Calculated properties

- Cu2MnSn (#225), (100)-oriented surface, top layer half a plane of Cu, then MnSn: DFT (r2SCAN) surface energy 0.92 J/m²
- Ba2CuF6 (#64), (001)-oriented surface: r²SCAN+U+rVV10 surface energy 0.68 J/m²
- Sr2ZrO4 (#55), (101)-oriented surface, top layer O, then O and Sr: DFT (r2SCAN) surface energy 0.91 J/m²
- Ba3SrMg2Te2O12 (R3m), (11-26) surface: DFT (r2SCAN) surface energy 1.29 J/m²